monoclinic NiSr3O5 (#12) by r²SCAN+U → cell volume (36 atoms) 496.4 Å³
hexagonal Fr3OBr (#194) by PBEsol → cell volume 386.5 Å³, number of atoms in the cell 10, volume per atom 38.65 Å³
In2SeI4 (I4/mmm) by r2SCAN → cell volume (Z = 2) 580.3 Å³, volume per atom 41.45 Å³
BaSrCoNiO5 (Pmmm) by PBE → cell volume 117.4 Å³, number of formula units Z 1